Crystal & Space group & Functional & Result & observed \\
\hline
Li12PuN6 & R-3 & r2SCAN & convex hull distance ΔE_hull 0.0 meV per atom; atomization energy per atom 3.32 eV/atom; density ρ 3.45 g/cm³; formation enthalpy with spin-orbit coupling -0.655 eV/atom & - \\
Ba3UN4 & Fmm2 & r2SCAN & convex hull distance ΔE_hull 0.0 meV per atom; atomization energy per atom 4.94 eV/atom; density ρ 7.03 g/cm³; formation enthalpy with spin-orbit coupling -1.121 eV/atom & - \\
Ga2PaCl8 & C2/m & r2SCAN+rVV10 & convex hull distance ΔE_hull 46 meV per atom; atomization energy per atom 3.81 eV/atom; density ρ 3.57 g/cm³; formation enthalpy with spin-orbit coupling -1.681 eV/atom & - \\
gallium(III) sulfide (Ga2S3) & C2/m & r2SCAN+rVV10 & convex hull distance ΔE_hull 53 meV per atom; atomization energy per atom 3.82 eV/atom; density ρ 3.48 g/cm³ & Ga2S3 (Cc): cohesive energy 3.92 eV per atom (heats of formation); Ga2S3 (α): density 3.65 g/cm³ \\